{"compound": "ordered MoSe₀.₅S₁.₅", "space_group": "P-6m2", "method": "r2SCAN+rVV10", "theoretical smallest direct gap [eV]": 0.98}
{"compound": "Hf₃VP₄", "space_group": "P3m1", "method": "r2SCAN", "remark": "doubtful", "formation energy [eV/atom]": -1.3}
{"compound": "NbCrGaC", "space_group": "P-3m1", "method": "r2SCAN", "d_NN(Cr–C) [Å]": 2.03, "d_NN(Nb–C) [Å]": 2.17, "d_NN(Cr–Ga) [Å]": 2.74}
{"compound": "MgLaPdSi2", "space_group": "I-4m2", "system": "(100) surface, 10.4 Å film", "method": "r2SCAN", "mean distance to the closest neighbouring atom [Å]": 2.598, "film thickness measured between the outermost atomic centers [Å]": 8.936, "shortest interatomic distance d_min [Å]": 2.349}
{"compound": "Pt3Rh6Se16", "space_group": "P-1", "system": "(001) surface", "method": "r2SCAN+rVV10", "WF [eV]": 5.5}
{"compound": "MnC6O6N2H6S2F6", "space_group": "P-1", "method": "r2SCAN+U+rVV10 and HSE06", "static dielectric constant κ": 4}
{"compound": "PbTe", "space_group": "P6₃/mmc", "method": "PBEsol", "lowest ω_opt(Γ) (< 0 if imaginary) [cm⁻¹]": 22.16}
{"compound": "BAl₆P₆As", "space_group": "R3m", "method": "TASK", "theoretical minimum direct band gap [eV]": 1.288}
{"compound": "Ca₂MgIn₆", "space_group": "P6/mmm", "method": "r2SCAN", "width of the energy range where the principal components of Re ε differ in sign [eV]": 0.00, "⟨ε_2^inter⟩ (800–2500 nm)": 52}
{"compound": "C9H7NO4Zn", "space_group": "C2/c", "system": "F on O's site, site 8f at 0.06 0.1 0.57, in equilibrium with the phases into which the crystal would decompose", "method": "r2SCAN+rVV10 with HSE06 band edges", "formation energy at the VBM for charge state +1 [eV]": -0.69, "formation energy at the VBM for charge state 0 [eV]": 2.34, "formation energy at the VBM for charge state -1 [eV]": 6.75, "formation energy at the VBM for charge state -2 [eV]": 12.29}
{"compound": "Pd5SnSi", "space_group": "P4/mmm", "method": "PBEsol+SOC", "resistivity ρ at 300 K [μΩ·cm]": 13}
{"compound": "Y0.75Ca1.25Ru2O7", "space_group": "Fd-3m", "system": "random alloy", "method": "r2SCAN", "mean nearest-neighbour Y–O distance [Å]": 2.18, "mean nearest-neighbour Ca–O distance [Å]": 2.22}
{"compound": "SiNF", "space_group": "Pmn2₁", "method": "r2SCAN and r2SCAN+rVV10", "refractive index for light polarized along the a axis": 1.756, "refractive index n_b (E ∥ b)": 1.563, "n_c": 1.733}
{"compound": "Mn5CuGa4", "space_group": "P4/mmm", "system": "(110) surface", "method": "r2SCAN", "specific surface energy [J/m2]": 1.3}
{"compound": "Mg₂BN₂Br", "system": "(010) thin film, about 10 Å thick", "method": "HISS", "EA [eV]": 2.4}
{"compound": "LaY₃", "space_group": "P-6m2", "method": "r2SCAN", "formation energy [eV/atom]": 0.0}
{"compound": "NiFeSe₄", "space_group": "P2₁/c", "method": "r2SCAN", "remark": "without LO-TO splitting", "highest-frequency Γ mode without LO–TO splitting [cm⁻¹]": 283}
{"compound": "Mg28HgCd2ZnO32", "space_group": "I4/mmm", "method": "DD-RSH-CAM with spin-orbit coupling", "theoretical energy gap [eV]": 5.7}
{"compound": "FeSn₂(BO₃)₂", "space_group": "C2/m", "system": "at 300 K", "method": "r2SCAN+U+rVV10", "frequency at which the normalised accumulated lattice thermal conductivity reaches 50% [cm⁻¹]": 46, "frequency at which the normalised accumulated lattice thermal conductivity reaches 90% [cm⁻¹]": 182}
{"compound": "LaCo₄Ga", "space_group": "P-6m2", "method": "r2SCAN", "magnetization [T]": 0.71, "electron spin polarisation at ε_F [%]": -52}
{"compound": "Ge₃ZrO₈", "space_group": "P-42m", "system": "on the lattice of Hf3ZrO8", "method": "HSE06", "theoretical minimum direct band gap [eV]": 1.419}
{"compound": "FePt₆Al", "space_group": "P4/mmm", "method": "r2SCAN", "mean atoms-in-molecules (AIM) basin volume for Fe [Å^3]": 9.5, "mean atoms-in-molecules (AIM) basin volume for Pt [Å^3]": 17.1, "mean atoms-in-molecules (AIM) basin volume for Al [Å^3]": 5.1}
{"compound": "ordered Al₀.₂₅In₀.₇₅", "space_group": "P6₃/mmc", "method": "PET-MAD-S 1.6 (machine-learned potential)", "highest Γ-point phonon frequency of the simulation cell [cm⁻¹]": 147.2}
{"compound": "Sc₆Pd₅Bi", "space_group": "Immm", "method": "r2SCAN", "λ at the reflectance dip [nm]": 470, "reflectance at the dip [%]": 29}